Simulation summary

r²SCAN predicts that hexagonal PrPdP [#194] has a volume of the conventional unit cell of 123.4 Å³, a number of atoms in the cell of 6 and a volume per atom of 20.57 Å³. PBEsol gives Zn4S3Te [P3m1] a unit cell volume (8 atoms) of 170.2 Å³. rev-vdW-DF2 predicts that WMoSe4 [Pm] has a volume of the conventional unit cell (12 atoms) of 256.9 Å³. r²SCAN+rVV10 gives Pr2Cd3Sb4 [P-3m1] a cell volume (18 atoms) of 554.6 Å³.